First-principles data

r²SCAN predicts that YCu6In6 (Immm) has a CIE L* of 83, a colour parameter a* of -1, a CIELAB b* (+ yellow, − blue) of -2 and a chroma (C*_ab) of 2. r²SCAN gives InZnTiMg (Pmmm) a CIE L* of 77, a colour parameter a* of -1, a CIELAB b* (+ yellow, − blue) of 7 and a chroma (C*_ab) of 7. r²SCAN predicts that AlY6Se3S2 (C2/m) has a CIE L* of 67, a colour parameter a* of 4, a CIELAB b* (+ yellow, − blue) of 11 and a chroma (C*_ab) of 11. r²SCAN gives In6Pd (P4/mmm) a CIE L* of 94, a colour parameter a* of 0.00, a CIELAB b* (+ yellow, − blue) of 1 and a chroma (C*_ab) of 1.